BiSb7Te12 (C2/m); r2SCAN+SOC (remark: The undoped crystal's own electrons and holes change the coefficient by 10 μV/K or more up to 10¹⁸ per cm³ at 300 K, up to 10¹⁹ at 600 K and up to 10²⁰ at 900 K, and the second set's often at heavier doping and lower temperature too. Those values hang on the gap, and on giving electrons and holes the same relaxation time. r2SCAN usually makes a gap too narrow. In the DFT code and without spin-orbit coupling, HSE06 gives these bands a gap of 0.48 eV); Seebeck coefficient S of the undoped material at 300 K: 55 μV K⁻¹; Seebeck coefficient S of the undoped material at 600 K: 52 μV K⁻¹; Seebeck coefficient S of the undoped material at 900 K: 46 μV K⁻¹
TiGaK2Cl6 (P-1); r2SCAN+U+rVV10; conduction-band effective mass: 11.00 m_0
Ga7Pd3 (Im-3m), electrons as charge carriers; r2SCAN+SOC (remark: The undoped crystal's own electrons and holes change the coefficient by 10 μV/K or more up to 10²¹ per cm³ at 300 K, up to 10²¹ at 600 K and up to 10²¹ at 900 K, and the second set's often at heavier doping and lower temperature too. Those values, of which some even have their sign reversed, hang on the overlap, and on giving electrons and holes the same relaxation time. HSE06 gives these bands no gap); thermopower S with 1e+18 carriers/cm³ at 900 K: 5 μV K⁻¹; thermopower S with 1e+19 carriers/cm³ at 900 K: 5 μV K⁻¹; thermopower S with 1e+20 carriers/cm³ at 900 K: 5 μV K⁻¹; thermopower S with 1e+21 carriers/cm³ at 900 K: 7 μV K⁻¹
YBi (I4/mmm), no spin; r²SCAN; formation energy per atom: -0.95 eV/atom; vs experiment: YBi (NaCl type, Fm-3m): formation enthalpy = -44 kcal/mol
Pd4S0.5Se0.5 (P-421c), random alloy; r²SCAN; formation energy per atom: -0.19 eV/atom
WTiMg2La2Ba2O12 (P-3m1); r²SCAN; Ti 3d orbital occupancy per atom: 1.9; Ti 3d-band center vs. VBM (occupied states): -3.05 eV; W 5d orbital occupancy per atom: 3.1; W 5d-band center vs. VBM (occupied states): -4.49 eV; O 2p orbital occupancy per atom: 5.1; O 2p-band center vs. VBM (occupied states): -2.19 eV
BeCu2SiSe4 (I-42m); r²SCAN; vibrational free energy F_vib at T = 50 K: 38 meV per atom; vibrational free energy F_vib at T = 100 K: 35 meV per atom; vibrational free energy F_vib at T = 200 K: 17 meV per atom; vibrational free energy F_vib at T = 298 K: -10 meV per atom; vibrational free energy F_vib at T = 600 K: -135 meV per atom; vibrational free energy F_vib at T = 1000 K: -359 meV per atom
GaBiO3 (P4mm); RPA@r2SCAN; formation energy per atom: -1.71 eV/atom